DFT results

According to r²SCAN, ScZrTi2As2 [I4mm] has a formation energy of -1.11 eV per atom.

At the HSE06+D3 level, a 2D sheet of ordered ReS0.5Te1.5 [P-1] (1 layer) shows a computed band gap of 1.51 eV.

According to r2SCAN with HSE06 band edges, a Mg antisite on the K site in H4 K2 Mg1 [I4/mmm] has a zero phonon line (hole capture at charge 0) of 3.32 eV, a relaxation energy (hole capture at charge 0) of 1.28 eV, an emission peak if radiative (hole capture at charge 0) of 2.04 eV and an emission width at 300 K (hole capture at charge 0) of 0.79 eV.

According to r²SCAN, H6 Ir1 Na1 Ra1 [F-43m] has a distance to the next valence band of 0.00 eV.

At the r²SCAN level, a dilute Bi impurity in tetragonal perovskite SrRuO3 [I4/mcm] (remark: it replaces Sr) shows a heat of solution at saturation of 0.66 eV and a change of volume of 1.2 Å³ per solute atom.

At the r2SCAN+rVV10 level, Br6 Ca1 Na1 Sc1 [P-31c] shows a volume of 30.2 Å³ per atom.

At the r²SCAN level, Ag4 Ba1 In2 Mg1 [R-3m] shows a mean Bader basin volume (Ba) of 29.8 Å³, a mean Bader basin volume (Mg) of 6.2 Å³, a mean Bader basin volume (Ag) of 25.9 Å³ and a mean Bader basin volume (In) of 25.1 Å³.

At the r2SCAN + SOC level, Ti5CoSn3 [P63/mcm] shows an orbital moments (spins along c, Co) of 0.071 μB and an orbital moments (spins along a, Co) of 0.062 μB.

At the r2SCAN+U level, Cu1 Ge2 O7 Rb4 [P-1] shows a mean Bader charge (Rb) of 0.86 e, a mean Bader charge (Cu) of 1.06 e, a mean Bader charge (Ge) of 2.38 e and a mean Bader charge (O) of -1.32 e.

At the r2SCAN+rVV10 level, monolayer BiOI on IrO2(110) (remark: the sheet didn't stay whole) shows a unrelaxed work of separation of 0.709 J/m², a spacing of 2.05 Å, a work function of the contact of 6.00 eV and a change of vacuum level on adding the sheet of -1.22 eV.

According to r2SCAN+rVV10, HoPaSe4 [C2/m] (remark: 4f levels left out) has an energy above hull of 22 meV/atom and a density of 6.60 g/cm³.

At the HSE level, Mg incorporated on the In sublattice in bixbyite In2O3 (remark: the host may rearrange around Mg_In(+1)) shows a transition level above valence band (+1/0) of 0.36 eV and a transition level below conduction band (+1/0) of 2.25 eV.